Formula  Space group  System  Method  Curie-Weiss temperature by the fit to orders in HSE06 [K]
cubic Fe3 Mo1 O6  Ia3̄  transition: Néel  HSE06 fit to orders  -914